Zn2SnGeAs4 in I-4, (100) surface | RPBE (remark: on (100), next to Ge and Zn) | barrier to splitting gaseous H2 in RPBE: 0.369 eV | transition-state energy for splitting H2 in RPBE: 0.37 eV